First-principles data

formula; symmetry; functional; Fermi-level DOS including spin-orbit effects [per eV per atom]
Ca3Y2ScTe6; C2/m; r2SCAN+rVV10; 0.46
Sr3Ir4Si4; Immm; r²SCAN; 0.38
Rh2PdSn4; C2/m; r²SCAN; 0.32
RbZnSbTe3; Cmcm; r2SCAN+rVV10; 0.03